r2SCAN run on La4Zn2O (001) surface [I4/mmm] finished: r2SCAN E_ads(CH4, molecular) = -0.16 eV